| formula | space group | functional | result |
|---|---|---|---|
| 1e15 cm⁻³ doped Ga$_{4}$AsP$_{3}$ of thickness 1.7 µm | - | GGA-PBEsol | formation energy with respect to the binary compounds 6.5 meV per atom |
| K$_{5}$AgSe$_{3}$ | P-62m | HSE06@PBE | calculated E$_{g}$ 1.91 eV |
| Ba$_{3}$Al$_{3}$SiGe$_{2}$H$_{3}$ | R3 | GGA-PBE | V/N 21.6 Å3/atom |
| SrCuSF | Cmme | GGA-PBE | mass density 4.49 g/cm3; formation energy with respect to competing phases 9 meV per atom; cohesive energy per atom 4.40 eV per atom |